r2SCAN run on iridium monoboride (P6̄m2) finished: per-atom electron population of the occupied Ir(5d) states = 7.8, E_F-referenced center of mass of the occupied Ir 5d partial DOS = -4.47 eV, per-atom electron population of the occupied B(2p) states = 2.4, E_F-referenced center of mass of the occupied B 2p partial DOS = -5.47 eV